Computed values

Hf-Zr-Ta-Cu compound Hf₂Zr₃TaCu₂ (No. 107) / PET-OMat-S (machine-learned potential) / conventional cell volume 311.6 Å³ / number of formula units Z 2
Mg₂HfZrN₄ (magnesium hafnium zirconium nitride) (No. 10) / LDA+U / unit cell volume 87.43 Å³ / number of atoms in the cell 8
tetragonal scheelite BiO₄V / PBE / cell volume V 314.1 Å³ / number of atoms in the cell 24
Ti5MnRh6 (P2/m) / r²SCAN / unit cell volume (Z = 1) 175.4 Å³